Simulation summary

Q: What does r²SCAN+rVV10 give for Na2 P1 Rb1 Se4 in #114?
A: The energy separation ΔE to the next valence band is 0.10 eV.

Task: estimate the r2SCAN result for clinopyroxene NaScGe2O6.
Answer: energy separation ΔE to the next valence band 0.01 eV

Task: estimate the r2SCAN result for olivine-type Ca2GeO4.
Answer: energy separation ΔE to the next valence band 0.00 eV

Q: What does r2SCAN give for Li3DyP2 in P-3m1?
A: The energy separation ΔE to the next valence band is 0.17 eV.

Q: What does r²SCAN+rVV10 give for C14H21NO2S in #1?
A: The energy separation ΔE to the next valence band is 0.18 eV.

Q: What does r²SCAN+rVV10 give for C2H3K2O5P in #14?
A: The energy separation ΔE to the next valence band is 0.00 eV.

Q: What does r²SCAN+rVV10 give for PbBiInCl6 in P-31c?
A: The energy separation ΔE to the next valence band is 0.47 eV.

Task: estimate the r²SCAN+rVV10 result for Ag4 Cl5 Cu1 in #160.
Answer: energy separation ΔE to the next valence band 0.00 eV